{"compound": "Tb4Rh7Sb6(321)", "space_group": "Im-3m", "method": "r²SCAN", "γ_surf [J m-2]": 1.31}
{"compound": "BiSc3S6", "space_group": "Pnma", "system": "(100) surface", "method": "r²SCAN", "γ_surf [J m-2]": 0.58}
{"compound": "CaAg2Si2", "space_group": "I4/mmm", "system": "(110) surface", "method": "r²SCAN", "γ_surf [J m-2]": 1.05}
{"compound": "scheelite-type thorium germanate(110)", "system": "top layer 2 O, then ThGe", "method": "r²SCAN", "γ_surf [J m-2]": 1.26}
{"compound": "Cs2CoF6", "space_group": "Fm-3m", "system": "(111) surface, ending in Cs over 3 F", "method": "r2SCAN+U", "γ_surf [J m-2]": 0.13}
{"compound": "TlCu7Ga8O16", "space_group": "P1", "system": "(110) surface", "method": "r²SCAN", "remark": "may be polar", "γ_surf [J m-2]": 0.78}
{"compound": "CrB-type niobium monoboride(010)", "method": "r²SCAN", "γ_surf [J m-2]": 3.46}
{"compound": "Ca7GeRu16O48(111)", "space_group": "Cm", "method": "GGA-PBEsol", "remark": "may be polar", "γ_surf [J m-2]": 0.79}
{"compound": "LuY15Ag16Se32(1-11)", "space_group": "P1", "method": "r²SCAN", "γ_surf [J m-2]": 0.57}
{"compound": "Sr2SnSe4(110)", "space_group": "Ama2", "method": "r2SCAN+rVV10", "γ_surf [J m-2]": 0.43}
{"compound": "TaNi4Al5(110)", "space_group": "P4/mmm", "system": "4.0 Å film", "method": "HSE12s", "remark": "doubtful: it includes the strain energy of another functional's geometry", "γ_surf [J m-2]": 1.91}
{"compound": "IrInO4(001)", "space_group": "P2/c", "system": "10.6 Å film", "method": "SevenNet-l3i5 (machine-learned potential)", "γ_surf [J m-2]": 1.06}